DFT results

We ran r2SCAN+U+rVV10 on Cs3Cr2I9 [P63/mmc, hexagonal] and found that its energy above hull is 0.0 meV/atom, its density is 4.86 g/cm³ and its formation energy with spin-orbit coupling is -1.110 eV/atom.
When Sr3Ti2O5F4 [I4/mmm, tetragonal] is calculated with r²SCAN, the energy above hull is 53 meV/atom, the cohesive energy is 6.03 eV/atom and the density is 4.87 g/cm³.
When Cs2PuCl6 [Fm-3m] is calculated with r2SCAN+U, the energy above hull is 0.0 meV/atom and the density is 3.93 g/cm³.
When AgHgRhCl6 [P-31c, trigonal] is calculated with r²SCAN, the energy above hull is 21 meV/atom, the cohesive energy is 2.62 eV/atom, the density is 4.92 g/cm³ and the formation energy with spin-orbit coupling is -0.775 eV/atom.
We ran r2SCAN+rVV10 on C10H16F6N10O2Si [P-1, triclinic] and found that its energy above hull is 103 meV/atom, its cohesive energy is 4.74 eV/atom and its density is 1.87 g/cm³.
When Ba5Sr3 [Cmmm, orthorhombic] is calculated with r²SCAN, the energy above hull is 0.0 meV/atom, the cohesive energy is 1.97 eV/atom and the density is 3.11 g/cm³.
When Cs2Tl2CaCl6 [C2/m, monoclinic] is calculated with r2SCAN+rVV10, the energy above hull is 76 meV/atom, the cohesive energy is 3.50 eV/atom, the density is 3.99 g/cm³ and the formation energy with spin-orbit coupling is -1.983 eV/atom.
We ran r²SCAN on KIn5S8 [C2/m] and found that its energy above hull is 0.0 meV/atom, its cohesive energy is 3.49 eV/atom and its density is 4.30 g/cm³.
We ran r2SCAN+rVV10 on RbAcSiTe4 [P21/m, monoclinic] and found that its energy above hull is 0.0 meV/atom, its cohesive energy is 3.87 eV/atom, its density is 5.35 g/cm³ and its formation energy with spin-orbit coupling is -1.078 eV/atom.
We ran r2SCAN+U on Cu3(OH)2F4 [P21/c, monoclinic] and found that its energy above hull is 0.0 meV/atom and its density is 4.53 g/cm³.
We ran r2SCAN+rVV10 on Ba2CdZnSb2F2 [P-4m2, tetragonal] and found that its energy above hull is 15 meV/atom, its cohesive energy is 3.88 eV/atom, its density is 6.18 g/cm³ and its formation energy with spin-orbit coupling is -2.023 eV/atom.
When PtS4F [P-1, triclinic] is calculated with r2SCAN+rVV10, the energy above hull is 142 meV/atom, the cohesive energy is 3.68 eV/atom, the density is 4.39 g/cm³ and the formation energy with spin-orbit coupling is -0.449 eV/atom.
When Ba3AcInS6 [R-3c, rhombohedral] is calculated with r2SCAN+rVV10, the energy above hull is 0.0 meV/atom, the cohesive energy is 5.02 eV/atom, the density is 5.11 g/cm³ and the formation energy with spin-orbit coupling is -2.143 eV/atom.
We ran r²SCAN on Rb2IrO2F4 [C2/m] and found that its energy above hull is 25 meV/atom, its cohesive energy is 3.97 eV/atom, its density is 5.30 g/cm³, its formation energy with spin-orbit coupling is -2.008 eV/atom and its cohesive energy with spin-orbit coupling is 3.91 eV/atom.
We ran r²SCAN on KCd4P3 [R-3m, rhombohedral] and found that its energy above hull is 0.0 meV/atom, its cohesive energy is 2.22 eV/atom and its density is 4.92 g/cm³.
When Li2SiO3 (Cmc21) is measured, the density is 2.52 g/cm³ (298 K). We ran r²SCAN on Li2SiO3 [Cmc21, orthorhombic] and found that its energy above hull is 0.0 meV/atom, its cohesive energy is 5.46 eV/atom and its density is 2.55 g/cm³.
We ran r2SCAN+rVV10 on Rb2PtCl4 [P4/mmm, tetragonal] and found that its energy above hull is 28 meV/atom, its cohesive energy is 3.49 eV/atom, its density is 3.86 g/cm³ and its formation energy with spin-orbit coupling is -1.617 eV/atom.
We ran r2SCAN+U on AgCu3F7 [C2/m, monoclinic] and found that its energy above hull is 73 meV/atom and its density is 5.30 g/cm³.
We ran r2SCAN+U+rVV10 on Rb2AgCrCl6 [Fm-3m] and found that its energy above hull is 0.0 meV/atom and its density is 3.59 g/cm³.
When K3UI2Br6 [C2/m, monoclinic] is calculated with r2SCAN+U, the energy above hull is 96 meV/atom and the density is 3.60 g/cm³.
We ran r²SCAN on CuTcO4Br [P-1, triclinic] and found that its energy above hull is 31 meV/atom, its cohesive energy is 4.38 eV/atom and its density is 4.18 g/cm³.
When La2FePdO6 [C2/m, monoclinic] is calculated with r2SCAN+U, the energy above hull is 51 meV/atom and the density is 7.03 g/cm³.
When AgF3 [Im-3, cubic] is calculated with r²SCAN, the energy above hull is 0.0 meV/atom and the density is 4.33 g/cm³.
When Rb2Pt(OH)6 [P-3] is calculated with r2SCAN+rVV10, the energy above hull is 6 meV/atom, the cohesive energy is 3.82 eV/atom, the density is 4.74 g/cm³ and the formation energy with spin-orbit coupling is -1.234 eV/atom.